First-principles data

tetragonal PtCo8 in I4/mmm, no. 139
functional: HSE06
remark: doubtful: the cells may differ in a second way, such as a distortion that only some of them made, so their differences needn't come from the stated change
volume of the unit cell: 223.2 Å³
number of atoms in the cell: 18